Computed values

rhombohedral Zr₂InC (R3m), fixed Nb₂InC cell by r²SCAN+SOC => mean density of states in a window of roughly ±0.2 eV centred on E_F 0.280 states/eV per atom, average electron speed at the Fermi level 5.306 10⁵ m/s
orthorhombic HfWTi₂Si₄ (Pmm2) by GGA-PBEsol => mean density of states in a window of roughly ±0.2 eV centred on E_F 0.473 states/eV per atom
monoclinic Pd₅IrAg₂ (P2/m) by optB86b-vdW+SOC => mean density of states in a window of roughly ±0.2 eV centred on E_F 1.142 states/eV per atom
EuPd3 (Pm-3m) by HSE => mean density of states in a window of roughly ±0.2 eV centred on E_F 0.523 states/eV per atom, spin polarisation in the vicinity of the Fermi level 57.27 %, maximum site-projected spin moment 6.145 μ_B